First-principles data

We ran r2SCAN meta-GGA on Li2TlF5 (space group Cmcm) and found that its me* (DOS) is 0.83 m_e, its effective density of states at the conduction band edge at 300 K is 1.9e+19 cm⁻³, its splitting between the lowest and second-lowest conduction bands is 0.58 eV, its hole effective mass is 3.0 m_e, its hole density-of-states effective mass is 15 m_e and its effective density of states for holes at T = 300 K is 1.4e+21 cm⁻³.

When Li3V(PO4)2 (space group No. 2) is calculated with r2SCAN+U, the me* (DOS) is 20 m_e, the effective density of states at the conduction band edge at 300 K is 2.3e+21 cm⁻³, the CB1–CB2 separation within the CBM spin channel is 1.29 eV, the hole effective mass is 37 m_e, the hole density-of-states effective mass is 22 m_e and the effective density of states for holes at T = 300 K is 2.7e+21 cm⁻³.

When Mn3Ti5O16 (space group Cm) is calculated with r2SCAN+U, the me* (DOS) is 7.4 m_e, the effective density of states at the conduction band edge at 300 K is 5.1e+20 cm⁻³, the CB1–CB2 separation within the CBM spin channel is 0.00 eV, the hole effective mass is 14 m_e, the hole density-of-states effective mass is 9.1 m_e and the effective density of states for holes at T = 300 K is 6.8e+20 cm⁻³.

We ran r2SCAN+rVV10 on BaGa2I4 (space group C2/m) and found that its me* (DOS) is 0.54 m_e, its effective density of states at the conduction band edge at 300 K is 9.9e+18 cm⁻³, its splitting between the lowest and second-lowest conduction bands is 0.47 eV, its hole effective mass is 1.6 m_e, its hole density-of-states effective mass is 5.5 m_e and its effective density of states for holes at T = 300 K is 3.3e+20 cm⁻³.

We ran r2SCAN+rVV10 on K2U2SnTe6 (space group No. 12) and found that its me* (DOS) is 8.6 m_e, its effective density of states at the conduction band edge at 300 K is 6.4e+20 cm⁻³, its CB1–CB2 separation within the CBM spin channel is 0.00 eV, its hole effective mass is 11 m_e, its hole density-of-states effective mass is 14 m_e and its effective density of states for holes at T = 300 K is 1.3e+21 cm⁻³.

When tin diselenide (SnSe2) (space group No. 122) is calculated with r2SCAN+rVV10, the me* (DOS) is 0.22 m_e, the effective density of states at the conduction band edge at 300 K is 2.6e+18 cm⁻³, the splitting between the lowest and second-lowest conduction bands is 0.70 eV, the hole effective mass is 0.83 m_e, the hole density-of-states effective mass is 0.93 m_e and the effective density of states for holes at T = 300 K is 2.2e+19 cm⁻³.

When CaIn2CrF6 (space group No. 59) is calculated with r2SCAN+U, the me* (DOS) is 0.87 m_e, the effective density of states at the conduction band edge at 300 K is 2e+19 cm⁻³, the CB1–CB2 separation within the CBM spin channel is 0.00 eV, the hole effective mass is 20 m_e, the hole density-of-states effective mass is 14 m_e and the effective density of states for holes at T = 300 K is 1.3e+21 cm⁻³.

We ran r2SCAN meta-GGA on ordered Ba0.8Ca0.2ZrO3 (space group No. 65) and found that its me* (DOS) is 1.4 m_e, its effective density of states at the conduction band edge at 300 K is 4.3e+19 cm⁻³, its splitting between the lowest and second-lowest conduction bands is 0.00 eV, its hole effective mass is 2.6 m_e, its hole density-of-states effective mass is 4.4 m_e and its effective density of states for holes at T = 300 K is 2.3e+20 cm⁻³.

We ran r2SCAN meta-GGA on Rb2H7P3O9 (space group No. 2) and found that its me* (DOS) is 2.2 m_e, its effective density of states at the conduction band edge at 300 K is 8.1e+19 cm⁻³, its splitting between the lowest and second-lowest conduction bands is 0.18 eV, its hole effective mass is 23 m_e, its hole density-of-states effective mass is 15 m_e and its effective density of states for holes at T = 300 K is 1.5e+21 cm⁻³.

When Li5GaO4 (space group Pbca) is calculated with r2SCAN meta-GGA, the me* (DOS) is 0.56 m_e, the effective density of states at the conduction band edge at 300 K is 1.1e+19 cm⁻³, the splitting between the lowest and second-lowest conduction bands is 1.23 eV, the hole effective mass is 4.3 m_e, the hole density-of-states effective mass is 9.2 m_e and the effective density of states for holes at T = 300 K is 7e+20 cm⁻³.

When Cs4NiP2S8 (space group No. 2) is calculated with r2SCAN+rVV10, the me* (DOS) is 8.1 m_e, the effective density of states at the conduction band edge at 300 K is 5.8e+20 cm⁻³, the splitting between the lowest and second-lowest conduction bands is 0.82 eV, the hole effective mass is 19 m_e, the hole density-of-states effective mass is 18 m_e and the effective density of states for holes at T = 300 K is 1.9e+21 cm⁻³.

We ran r2SCAN meta-GGA on Ta2Pd3Se8 (space group Pbam) and found that its me* (DOS) is 1.2 m_e, its effective density of states at the conduction band edge at 300 K is 3.2e+19 cm⁻³, its splitting between the lowest and second-lowest conduction bands is 0.00 eV, its hole effective mass is 1.6 m_e, its hole density-of-states effective mass is 2.1 m_e and its effective density of states for holes at T = 300 K is 7.8e+19 cm⁻³.